Computed values

We ran r2SCAN+rVV10 on ordered In0.5Ga0.5N (I-42d) and found that its volume of the conventional unit cell is 211.5 Å³ and its number of atoms in the cell is 16.
We ran r2SCAN+rVV10 on C20Sb3O2F5 (P1) and found that its cell volume V is 396.6 Å³, its number of formula units Z is 1 and its volume per atom is 13.22 Å³.
When Al2MoTi (Amm2) is calculated with EAM (force field), the unit cell volume (Z = 6) is 416.3 Å³.
We ran DFT (r2SCAN) on ZnPtZr2 (Amm2) and found that its unit cell volume (8 atoms) is 151.7 Å³.
When AlB2P3 (Cmcm) is calculated with rev-vdW-DF2, the conventional cell volume (Z = 4) is 422.0 Å³.
We ran r2SCAN+SOC on Ti2CN (I41/amd) and found that its volume of the unit cell (16 atoms) is 156.6 Å³.
We ran DFT (r2SCAN) on ZnFe8 (I4/mmm) and found that its unit-cell volume is 214.5 Å³ and its number of formula units Z is 2.
We ran DFT (r2SCAN) on Ti5SiAs2 (Cmcm) and found that its unit cell volume (32 atoms) is 500.2 Å³.
When monazite-type YPO4 is calculated with DFT (r2SCAN), the cell volume V is 272.4 Å³ and the number of atoms in the cell is 24.
When TiMgO3 (Imma) is calculated with DFT (LDA), the cell volume is 197.8 Å³ and the number of formula units Z is 4.
We ran PET-OMat-S (machine-learned potential) on full-Heusler FeCo2Ge and found that its cell volume V is 188.7 Å³ and its number of formula units Z is 4.
When Zn3PrSi2 (P6/mmm) is calculated with DFT (PBEsol), the unit cell volume is 101.2 Å³ and the number of formula units Z is 1.
We ran hybrid DFT (HSE06) on Gd2Ti2O7 (Fd-3m) and found that its conventional cell volume is 1048 Å³ and its number of atoms in the cell is 88.
We ran DFT (PBEsol) on LiGe (P4/mmm) and found that its unit-cell volume is 30.54 Å³ and its number of atoms in the cell is 2.
We ran SevenNet-l3i5 (machine-learned potential) on CuTmGe (P63mc) and found that its unit cell volume is 110.0 Å³ and its number of formula units Z is 2.
We ran SevenNet-0 (machine-learned potential) on W2CGe (R3m) and found that its unit cell volume (hexagonal axes, Z = 3) is 158.7 Å³.
We ran DFT (PBEsol) on Ni3Cs2Se4 (Fmmm) and found that its conventional cell volume (36 atoms) is 934.6 Å³ and its volume per atom is 25.96 Å³.
When CuHg2InTe4 (Cm) is calculated with MACE-MPA-0 (machine-learned potential), the volume of the unit cell (16 atoms) is 545.3 Å³.
We ran SevenNet-0 (machine-learned potential) on NaCaO2 (P4/mmm) and found that its unit cell volume (4 atoms) is 55.88 Å³.
We ran rSCAN on SnBaN2 (I-42d) and found that its unit cell volume is 296.6 Å³, its number of atoms in the cell is 16 and its volume per atom is 18.54 Å³.
When LaPt3 (Pm-3m) is calculated with PET-OMat-S (machine-learned potential), the unit cell volume is 75.91 Å³, the number of atoms in the cell is 4 and the volume per atom is 18.98 Å³.
When pyrite-type MnTe2 (Pa-3) is calculated with HSEsol, the unit cell volume (12 atoms) is 327.6 Å³.
We ran PET-OMat-S (machine-learned potential) on Co7W (Fm-3m) and found that its cell volume (Z = 4) is 362.1 Å³.
When Ag2Zn2In2TeSe5 (P1) is calculated with DFT (PBEsol), the unit cell volume (12 atoms) is 317.7 Å³.
We ran DFT (r2SCAN) on MgLa2O2Se2 (P-4m2) and found that its volume of the conventional unit cell is 153.0 Å³ and its number of atoms in the cell is 7.
We ran HSEsol on GaCu5 (Cmmm) and found that its unit-cell volume is 142.8 Å³ and its number of atoms in the cell is 12.
We ran DFT (PBEsol) on Zn2SSe (P3m1) and found that its conventional cell volume (4 atoms) is 83.04 Å³.
When ordered Mg0.5Zn0.5Pb2SnSe2S2 (Pm) is calculated with DFT (PBEsol), the cell volume V is 392.2 Å³, the number of atoms in the cell is 16 and the volume per atom is 24.51 Å³.
When LaMg4Sr3 (P4/mmm) is calculated with PET-MAD-S 1.6 (machine-learned potential), the cell volume (8 atoms) is 284.5 Å³ and the volume per atom is 35.57 Å³.
When SnYCsCl6 (P312) is calculated with DFT (PBEsol), the cell volume V (9 atoms) is 330.0 Å³.
When ScGeSb (P4/nmm) is calculated with DFT (r2SCAN), the conventional cell volume is 128.8 Å³, the number of atoms in the cell is 6 and the volume per atom is 21.47 Å³.
We ran PET-MAD-S 1.6 (machine-learned potential) on Sn2Pb3S5 (C2/m) and found that its unit cell volume (20 atoms) is 520.0 Å³.